First-principles data

SrPdRuGe2 [I-4m2]
functional: r²SCAN
unit-cell volume: 193.9 Å³
number of atoms in the cell: 10

YSn3 [Amm2]
functional: r²SCAN
unit-cell volume (16 atoms): 432.2 Å³
volume per atom: 27.01 Å³

ZnHfO3 [R-3]
functional: LDA+U
unit-cell volume (hexagonal axes, Z = 6): 330.9 Å³

SO2 [Fm-3m]
functional: rev-vdW-DF2
unit-cell volume (12 atoms): 117.7 Å³